{"compound": "As₇Cl₃", "space_group": "P3̄", "method": "r2SCAN+rVV10", "volume of the conventional unit cell [Å³]": 537.8, "number of atoms in the cell": 20}
{"compound": "Sc₂HfS₄", "space_group": "C2/m", "method": "r2SCAN+rVV10", "volume of the conventional unit cell [Å³]": 271.2, "number of formula units Z": 2}
{"compound": "corundum-type Ti₂O₃", "space_group": "R3̄c", "method": "rVV10", "volume of the conventional unit cell (hexagonal axes) [Å³]": 319.8, "number of atoms in the cell": 30, "volume per atom [Å³]": 10.66}
{"compound": "SrZn₂Al₂", "space_group": "I4/mmm", "method": "r2SCAN+rVV10", "volume of the conventional unit cell [Å³]": 201.4, "number of formula units Z": 2, "volume per atom [Å³]": 20.14}
{"compound": "Y₃ScMg₂", "space_group": "P4/mmm", "method": "r²SCAN", "volume of the conventional unit cell (Z = 1) [Å³]": 169.8}
{"compound": "Ba₃Sc₄O₉", "space_group": "R3̄", "method": "MACE-MPA-0 (machine-learned potential)", "volume of the conventional unit cell (hexagonal axes, Z = 3) [Å³]": 712.8}
{"compound": "GeSi₃", "space_group": "P2/m", "method": "Tersoff (force field)", "volume of the conventional unit cell (8 atoms) [Å³]": 165.1, "volume per atom [Å³]": 20.64}
{"compound": "AlP₃O₉", "space_group": "Cc", "method": "MACE-MPA-0 (machine-learned potential)", "volume of the conventional unit cell [Å³]": 634.2, "number of formula units Z": 4, "volume per atom [Å³]": 12.20}
{"compound": "RbBe₄P₃", "space_group": "C2/m", "method": "r²SCAN", "volume of the conventional unit cell (Z = 2) [Å³]": 259.7}
{"compound": "SrLaVO₄", "space_group": "Fmm2", "method": "SevenNet-0 (machine-learned potential)", "volume of the conventional unit cell (28 atoms) [Å³]": 392.2, "volume per atom [Å³]": 14.01}
{"compound": "V₄CrCN₄", "space_group": "I4mm", "method": "SevenNet-l3i5 (machine-learned potential)", "volume of the conventional unit cell [Å³]": 176.3, "number of formula units Z": 2, "volume per atom [Å³]": 8.813}
{"compound": "CuPt-type InGaP₂", "method": "HSE", "volume of the conventional unit cell (hexagonal axes) [Å³]": 276.0, "number of formula units Z": 3}
{"compound": "ZrSi₄C₅", "space_group": "R3m", "method": "r²SCAN", "volume of the conventional unit cell (hexagonal axes, 30 atoms) [Å³]": 344.5, "volume per atom [Å³]": 11.48}
{"compound": "B2 TiZn", "space_group": "Pm-3m", "method": "GGA-PBEsol", "volume of the conventional unit cell [Å³]": 29.76, "number of atoms in the cell": 2, "volume per atom [Å³]": 14.88}
{"compound": "NaTiNI", "space_group": "R3m", "method": "PET-OMat-S (machine-learned potential)", "volume of the conventional unit cell (hexagonal axes) [Å³]": 224.8, "number of atoms in the cell": 12, "volume per atom [Å³]": 18.73}
{"compound": "PdPtTe2", "space_group": "Pmmm", "method": "r²SCAN", "volume of the conventional unit cell [Å³]": 107.3, "number of atoms in the cell": 4, "volume per atom [Å³]": 26.83}